Simulation summary

PdTaHf2 in #123 by r²SCAN -> V/N 18.9 Å3/atom
GaAgGeS4 in #82, S monovacancy (V(S)) by r2SCAN with HSE06 band edges -> trap level Et − Ev (2+/0) 0.79 eV, trap depth Ec − Et (2+/0) 2.28 eV, trap level Et − Ev (0/−) 1.88 eV, trap depth Ec − Et (0/−) 1.19 eV, trap level Et − Ev (−/2−) 2.52 eV, trap depth Ec − Et (−/2−) 0.55 eV
CdNaAs in #129 by the relaxation of a second structure type (r2SCAN) -> ΔEg^DFT (initial phase → half-Heusler) -0.32 eV, volume difference of the half-Heusler phase relative to the original structure -0.7 %
CuPt4Ca2P3 in #115 by r²SCAN -> 5d-projected electron count per Pt site in the occupied bands 8.9, mean energy of the filled platinum 5d states measured from the Fermi level -4.15 eV, 3d-projected electron count per Cu site in the occupied bands 9.8, mean energy of the filled copper 3d states measured from the Fermi level -2.89 eV, 3p-projected electron count per P site in the occupied bands 3.9, mean energy of the filled phosphorus 3p states measured from the Fermi level -4.98 eV